La-Co-Zn compound La₅Co₂Zn₂ [#64] by DFT (r2SCAN) => mean interband ε″ (800–2500 nm) 50
Sr-Pt-Au compound Sr₂PtAu₂ [#12] by DFT (r2SCAN) => mean interband ε″ (800–2500 nm) 19